HfTaSe2Te2 [Cm] by r²SCAN+D3(BJ) => volume of the conventional unit cell (Z = 2) 311.8 Å³
HgZn4S5 [I-4m2] by PBEsol => unit cell volume 406.3 Å³, number of atoms in the cell 20
Zn2Al3InSi2N8 [C2] by SevenNet-0+D3(BJ) (machine-learned potential) => volume of the conventional unit cell 352.2 Å³, number of formula units Z 2
tetratin triphosphide (Sn4P3) [R-3m] by r²SCAN+rVV10 => unit cell volume (hexagonal axes, 21 atoms) 481.7 Å³
Tm3W2O3S4Cl3 [P3] by vdW-DF-cx => volume of the conventional unit cell 567.9 Å³, number of formula units Z 2
Cs2Ag3BH4 [P3m1] by r²SCAN+rVV10 => volume of the conventional unit cell 216.7 Å³, number of formula units Z 1
In2Ga5As2Sb5 [Cm] by PBEsol => volume of the conventional unit cell 794.7 Å³, number of formula units Z 2
Sn3Si [P3m1] by PBE+D3 => cell volume V 382.5 Å³, number of formula units Z 3
Al3BC [P3m1] by r2SCAN => conventional cell volume 61.45 Å³, number of formula units Z 1, volume per atom 12.29 Å³
AgZn2AlTeS3 [Pmn2_1] by r2SCAN => unit cell volume (16 atoms) 361.8 Å³
Th2N2S [P-3m1] by PBE => conventional cell volume 97.20 Å³, number of formula units Z 1
TaSi [Cmcm] by r2SCAN => unit cell volume 387.4 Å³, number of formula units Z 12, volume per atom 16.14 Å³
nickelous oxide (NiO) [Fm-3m] by PBEsol (remark: not the ground state) => cell volume (Z = 4) 69.59 Å³, volume per atom 8.699 Å³
Ta2Nb4SbS7 [Pm] by r2SCAN => unit cell volume (14 atoms) 290.2 Å³
hcp copper [P6_3/mmc] by ADP (force field) => cell volume 23.55 Å³, number of atoms in the cell 2, volume per atom 11.78 Å³
silicon(IV) oxide (SiO2) [I-43m] by r2SCAN => volume of the unit cell 676.1 Å³, number of formula units Z 12
Ag2CuAl4 [Cm] by SevenNet-0 (machine-learned potential) => unit cell volume 224.3 Å³, number of atoms in the cell 14, volume per atom 16.02 Å³
Ba4SbCl5 [Immm] by rMS-RPBEl => unit-cell volume (20 atoms) 810.9 Å³
Ruddlesden-Popper Ba2ZrO4 by rVV10 => volume of the unit cell 243.1 Å³, number of formula units Z 2
Pb2TeO5 [C2/c] by HSE06 => unit-cell volume 478.4 Å³, number of formula units Z 4
CaSrAl7Ge [P4mm] by PBE => unit cell volume (Z = 1) 216.5 Å³, volume per atom 21.65 Å³
Rb2ReF6 [P-3m1] by SevenNet-0+D3(BJ) (machine-learned potential) => volume of the unit cell 152.3 Å³, number of formula units Z 1
PbAg2GeO4 [I222] by SCAN => volume of the conventional unit cell (Z = 2) 235.2 Å³
zinc monoxide (ZnO) [R3m] by PBEsol+D3 => cell volume V (hexagonal axes, 18 atoms) 208.5 Å³
TiCo2Zn [Fm-3m] by r2SCAN => cell volume V (16 atoms) 195.4 Å³
B2 ScRh [Pm-3m] by optB88-vdW => unit cell volume (2 atoms) 33.28 Å³
SnGeGaSb3Se8 [Pm] by PBE+D3(BJ) => volume of the unit cell 337.8 Å³, number of formula units Z 1, volume per atom 24.13 Å³
C15 LuRh2 by r2SCAN => conventional cell volume (24 atoms) 407.8 Å³
RuSi2 [Fm-3m] by revPBE => conventional cell volume 187.8 Å³, number of formula units Z 4
In2GaScN4 [Amm2] by PBEsol => volume of the conventional unit cell 225.4 Å³, number of formula units Z 2, volume per atom 14.09 Å³
BaSrTiNbO6 [F-43m] by SevenNet-l3i5 (machine-learned potential) => cell volume (Z = 4) 534.6 Å³
YAgCu [I4mm] by r²SCAN+SOC => cell volume V (Z = 2) 116.2 Å³